DFT results

Task: estimate the r²SCAN result for orthorhombic Nb<sub>6</sub>PdAu (space group Cmmm).
Answer: imaginary part of the interband dielectric function at 0.5 eV 91, imaginary part of the interband dielectric function at 0.75 eV 61, imaginary part of the interband dielectric function at 1 eV 58, imaginary part of the interband dielectric function at 1.25 eV 62, imaginary part of the interband dielectric function at 1.5 eV 58 and imaginary part of the interband dielectric function at 2 eV 30

Q: What does r²SCAN+rVV10 give for monoclinic Ba<sub>4</sub>AsI<sub>2</sub>Cl (space group P2/m)?
A: The imaginary part of the interband dielectric function at 3 eV is 2.4 and the imaginary part of the interband dielectric function at 5 eV is 3.0.

Task: estimate the r²SCAN result for orthorhombic Ti<sub>3</sub>CO<sub>2</sub> (space group Fddd).
Answer: imaginary part of the interband dielectric function at 0.5 eV 74, imaginary part of the interband dielectric function at 0.75 eV 65, imaginary part of the interband dielectric function at 1 eV 41, imaginary part of the interband dielectric function at 1.25 eV 32, imaginary part of the interband dielectric function at 1.5 eV 26 and imaginary part of the interband dielectric function at 2 eV 13

Q: What does r²SCAN+U give for orthorhombic BiMn<sub>2</sub>PtO<sub>8</sub> (space group Cmmm)?
A: The imaginary part of the interband dielectric function at 0.5 eV is 11, the imaginary part of the interband dielectric function at 0.75 eV is 5.6, the imaginary part of the interband dielectric function at 1 eV is 3.3, the imaginary part of the interband dielectric function at 1.25 eV is 4.5, the imaginary part of the interband dielectric function at 1.5 eV is 4.6 and the imaginary part of the interband dielectric function at 2 eV is 3.4.

Task: estimate the r²SCAN result for HfCoAl2 (space group Cmcm).
Answer: imaginary part of the interband dielectric function at 0.5 eV 31, imaginary part of the interband dielectric function at 0.75 eV 28, imaginary part of the interband dielectric function at 1 eV 30, imaginary part of the interband dielectric function at 1.25 eV 32, imaginary part of the interband dielectric function at 1.5 eV 25 and imaginary part of the interband dielectric function at 2 eV 22

Q: What does r²SCAN give for cubic TiNbRu<sub>2</sub> (space group Fm-3m)?
A: The imaginary part of the interband dielectric function at 0.5 eV is 73, the imaginary part of the interband dielectric function at 0.75 eV is 37, the imaginary part of the interband dielectric function at 1 eV is 25, the imaginary part of the interband dielectric function at 1.25 eV is 22, the imaginary part of the interband dielectric function at 1.5 eV is 20 and the imaginary part of the interband dielectric function at 2 eV is 26.

Q: What does r²SCAN give for Sr3BO5 (space group I4/mcm)?
A: The imaginary part of the interband dielectric function at 3 eV is 0.02 and the imaginary part of the interband dielectric function at 5 eV is 0.08.

Q: What does r²SCAN give for tetragonal Ca<sub>2</sub>AgAl (space group P4/mmm)?
A: The imaginary part of the interband dielectric function at 0.5 eV is 30, the imaginary part of the interband dielectric function at 0.75 eV is 25, the imaginary part of the interband dielectric function at 1 eV is 9.3, the imaginary part of the interband dielectric function at 1.25 eV is 5.2, the imaginary part of the interband dielectric function at 1.5 eV is 4.6 and the imaginary part of the interband dielectric function at 2 eV is 8.0.

Task: estimate the r²SCAN result for NbRuAs (space group Pnma).
Answer: imaginary part of the interband dielectric function at 3 eV 19 and imaginary part of the interband dielectric function at 5 eV 10

Task: estimate the r²SCAN result for Ca3Ir2As3 (space group Cmcm).
Answer: imaginary part of the interband dielectric function at 3 eV 7.6 and imaginary part of the interband dielectric function at 5 eV 7.4

Task: estimate the r²SCAN result for trigonal Li<sub>3</sub>PmBi<sub>2</sub> (space group P-3m1).
Answer: imaginary part of the interband dielectric function at 3 eV 14 and imaginary part of the interband dielectric function at 5 eV 9.9

Q: What does r²SCAN give for tetragonal Ca<sub>2</sub>Pd<sub>9</sub>Bi (space group P4/mmm)?
A: The imaginary part of the interband dielectric function at 0.5 eV is 51, the imaginary part of the interband dielectric function at 0.75 eV is 36, the imaginary part of the interband dielectric function at 1 eV is 38, the imaginary part of the interband dielectric function at 1.25 eV is 31, the imaginary part of the interband dielectric function at 1.5 eV is 26 and the imaginary part of the interband dielectric function at 2 eV is 21.

Q: What does r²SCAN give for tetragonal Mg<sub>5</sub>Zn<sub>3</sub> (space group I4/mmm)?
A: The imaginary part of the interband dielectric function at 3 eV is 4.5 and the imaginary part of the interband dielectric function at 5 eV is 1.0.

Task: estimate the r²SCAN result for ScMg2In5 (space group I4/mmm).
Answer: imaginary part of the interband dielectric function at 0.5 eV 111, imaginary part of the interband dielectric function at 0.75 eV 64, imaginary part of the interband dielectric function at 1 eV 47, imaginary part of the interband dielectric function at 1.25 eV 46, imaginary part of the interband dielectric function at 1.5 eV 37 and imaginary part of the interband dielectric function at 2 eV 22

Task: estimate the r²SCAN result for ErCoSi2 (space group Cmcm).
Answer: imaginary part of the interband dielectric function at 3 eV 12 and imaginary part of the interband dielectric function at 5 eV 9.5

Task: estimate the r²SCAN result for tetragonal CaPtN (space group P4<sub>2</sub>/mmc).
Answer: imaginary part of the interband dielectric function at 3 eV 5.1 and imaginary part of the interband dielectric function at 5 eV 3.3

Task: estimate the r²SCAN result for tetragonal Ti<sub>3</sub>WC<sub>4</sub> (space group I4/mmm).
Answer: imaginary part of the interband dielectric function at 3 eV 17 and imaginary part of the interband dielectric function at 5 eV 12

Task: estimate the r²SCAN result for orthorhombic LiCaGe (space group Pnma).
Answer: imaginary part of the interband dielectric function at 0.5 eV 39, imaginary part of the interband dielectric function at 0.75 eV 28, imaginary part of the interband dielectric function at 1 eV 20, imaginary part of the interband dielectric function at 1.25 eV 16, imaginary part of the interband dielectric function at 1.5 eV 9.8 and imaginary part of the interband dielectric function at 2 eV 5.3

Task: estimate the r²SCAN result for orthorhombic Pd<sub>5</sub>CuZn<sub>6</sub> (space group Cmmm).
Answer: imaginary part of the interband dielectric function at 3 eV 8.1 and imaginary part of the interband dielectric function at 5 eV 7.1

Task: estimate the r²SCAN result for monoclinic Pd<sub>8</sub>Si<sub>2</sub>P (space group C2/m).
Answer: imaginary part of the interband dielectric function at 0.5 eV 40, imaginary part of the interband dielectric function at 0.75 eV 27, imaginary part of the interband dielectric function at 1 eV 24, imaginary part of the interband dielectric function at 1.25 eV 22, imaginary part of the interband dielectric function at 1.5 eV 21 and imaginary part of the interband dielectric function at 2 eV 19

Q: What does r²SCAN give for tetragonal CdIn<sub>5</sub>Ga<sub>4</sub> (space group P4/mmm)?
A: The imaginary part of the interband dielectric function at 0.5 eV is 149, the imaginary part of the interband dielectric function at 0.75 eV is 67, the imaginary part of the interband dielectric function at 1 eV is 57, the imaginary part of the interband dielectric function at 1.25 eV is 37, the imaginary part of the interband dielectric function at 1.5 eV is 34 and the imaginary part of the interband dielectric function at 2 eV is 16.

Task: estimate the r²SCAN result for tetragonal MnCoGa<sub>2</sub> (space group P4/mmm).
Answer: imaginary part of the interband dielectric function at 0.5 eV 32, imaginary part of the interband dielectric function at 0.75 eV 28, imaginary part of the interband dielectric function at 1 eV 20, imaginary part of the interband dielectric function at 1.25 eV 16, imaginary part of the interband dielectric function at 1.5 eV 15 and imaginary part of the interband dielectric function at 2 eV 15

Task: estimate the r²SCAN result for orthorhombic Pd<sub>2</sub>InBi (space group Pbcm).
Answer: imaginary part of the interband dielectric function at 0.5 eV 145, imaginary part of the interband dielectric function at 0.75 eV 80, imaginary part of the interband dielectric function at 1 eV 47, imaginary part of the interband dielectric function at 1.25 eV 27, imaginary part of the interband dielectric function at 1.5 eV 20 and imaginary part of the interband dielectric function at 2 eV 13

Task: estimate the r²SCAN result for tetragonal ZrRu<sub>5</sub>Al<sub>4</sub> (space group P4/mmm).
Answer: imaginary part of the interband dielectric function at 3 eV 13 and imaginary part of the interband dielectric function at 5 eV 8.4